DFT results

Task: estimate the DFT-r2SCAN result for the Ga-Cu compound GaCu₃ (Pm3̄m).
Answer: energy of formation -0.1 eV/atom

Task: estimate the DFT-r2SCAN result for the calcium indium iodide CaIn₂I₄ (C2/m).
Answer: energy of formation -1.2 eV/atom

Q: What does DFT-PBEsol give for the gadolinium yttrium lutetium oxide GdY₃Lu₄O₁₂ (Pm)?
A: The energy of formation is -3.6 eV/atom.

Q: What does DFT-r2SCAN give for the manganese rhodium telluride MnRhTe (F4̄3m)?
A: The energy of formation is -0.5 eV/atom.

Task: estimate the PET-OMAD-S (machine-learned potential) result for the magnesium silver platinum antimonide Mg₄Ag₃PtSb₄ (P4̄3m).
Answer: energy of formation -0.4 eV/atom

Q: What does DFT-r2SCAN give for ceria (CeO2) (Fm-3m)?
A: The energy of formation is -3.7 eV/atom.
Experiment gives CeO2 (Fm-3m) a formation enthalpy of -1088.7 kJ/mol (cerianite, 298.15 K).

Task: estimate the DFT-PBEsol result for AsGdO₂S (Cm).
Answer: energy of formation -1.9 eV/atom

Q: What does DFT-r2SCAN give for the Ti-Cu-Zn compound Ti₂CuZn₅ (I4/mmm)?
A: The energy of formation is -0.2 eV/atom.

Q: What does DFT-r2SCAN give for the Mo-Cu compound MoCu₄ (I4/mmm)?
A: The energy of formation is 0.1 eV/atom.

Q: What does DFT-r2SCAN give for the Sc-Zr-In compound ScZr₅In₃ (P6₃/mcm)?
A: The energy of formation is -0.3 eV/atom.

Task: estimate the r2SCAN+U result for CsLi2CeCl6 (R-3).
Answer: energy of formation -2.3 eV/atom

Q: What does r2SCAN+U give for the lanthanum tungsten oxide La₃WO₇ (P2₁/m)?
A: The energy of formation is -3.4 eV/atom.

Q: What does r2SCAN+rVV10 give for BaNpS3 (Pnma)?
A: The energy of formation is -2.2 eV/atom.

Q: What does DFT-r2SCAN give for Zr2Mn3Ni (R-3m)?
A: The energy of formation is -0.2 eV/atom.

Q: What does r2SCAN+U+rVV10 give for the rubidium silver chromium bromide Rb₃Ag₂CrBr₉ (P3̄m1)?
A: The energy of formation is -1.2 eV/atom.

Task: estimate the DFT-r2SCAN result for the Mg-In-Ga compound MgIn₂Ga (Cmcm).
Answer: energy of formation 0.0 eV/atom

Q: What does MS2 give for thenardite-type Cd₂O₄Si?
A: The energy of formation is -1.9 eV/atom.

Task: estimate the DFT (LDA) result for Cs2SiF6 (Fm-3m).
Answer: energy of formation -3.6 eV/atom
In the lab, Cs2SiF6 (Fm-3m) shows a formation enthalpy of -2801 kJ/mol (298 K).

Q: What does PET-MAD-S 1.6 (machine-learned potential) give for the strontium indium lead chloride SrIn₂PbCl₆ (R3)?
A: The energy of formation is -1.6 eV/atom.

Q: What does r2SCAN+rVV10 give for the lead tungsten telluride PbWTe₃ (P1̄)?
A: The energy of formation is -0.2 eV/atom.

Task: estimate the MACE-MPA-0 (machine-learned potential) result for the Mn-Co-Ni compound MnCoNi₄ (Pmmm).
Answer: energy of formation 0.0 eV/atom

Q: What does DFT-r2SCAN give for the copper aluminum telluride Cu₃AlTe₄ (P4̄3m)?
A: The energy of formation is -0.2 eV/atom.

Task: estimate the DFT-r2SCAN result for K2TiF6 (P-3m1).
Answer: energy of formation -3.5 eV/atom

Task: estimate the r2SCAN+rVV10 result for Mn₄S₇Sb₂ (P1̄).
Answer: energy of formation -0.8 eV/atom